First-principles data

Formula & Symmetry & Case & Method & Remark & Result \\
\hline
La2ReO5(211) & I4/m & - & r2SCAN meta-GGA & - & specific surface energy 0.84 J/m2 \\
Y2RhIrGe2 & Pmc21 & - & r2SCAN meta-GGA & - & electronic density of states at the Fermi level N(EF) 0.35 per eV per atom \\
Pb4Cd2Se5Te & P-3m1 & - & PET-OMat-S (machine-learned potential) & - & modulus of rigidity (Hill average) 19.52 GPa; Hill-averaged Young's modulus 51.46 GPa; C11 70.09 GPa; C12 35.02 GPa; C13 36.41 GPa; C33 68.93 GPa \\
Hf2N2Se & P-3m1 & - & r2SCAN meta-GGA & - & enthalpy of formation -1.96 eV atom⁻¹ \\
RbK2Na9Bi4 & P4/mmm & - & r2SCAN+rVV10, Reuss's bound at 300 K & - & Reuss-averaged bulk modulus BR at 300 K (r2SCAN+vdW) 17.2 GPa \\
Mg5Y & Cmmm & +3.6% shear strain between [001] and [100] & r2SCAN meta-GGA & without LO-TO splitting & top zone-centre optical mode 246 cm-1 \\
GaAl11 & P6/mmm & - & r2SCAN meta-GGA & - & hyperbolic bandwidth 0.00 eV; mean imaginary part of the interband dielectric function from 800 to 2500 nm 124 \\
Cd4Te3Se & P-43m & - & r2SCAN+rVV10 & - & average Cd Bader charge 0.66 e; average Te Bader charge -0.61 e; average Se Bader charge -0.81 e \\
CaNb2O6 & Pbcn & - & r2SCAN meta-GGA & - & highest polar LO phonon frequency 906 cm-1 \\
VSi2/Si (001) Schottky junction, with Ir segregated at the interface & - & - & r2SCAN meta-GGA & - & specific interfacial energy 1.23 J/m2 \\
Ti3WN6 & C2/m & - & r2SCAN meta-GGA & - & crystallographic density Dx 4.95 g cm⁻³; atomization energy per atom 6.32 eV atom⁻¹; DOS at the Fermi level 0.19 per eV per atom \\
LiIn2GeBr5 & Cmc21 & - & r2SCAN+rVV10 & - & In 5s electron count per atom (filled states) 1.9; occupied In 5s band center relative to the valence band maximum -2.58 eV; In 5p electron count per atom (filled states) 0.9; Ge 4s electron count per atom (filled states) 2.0; occupied Ge 4s band center relative to the valence band maximum -6.76 eV; Ge 4p electron count per atom (filled states) 1.6 \\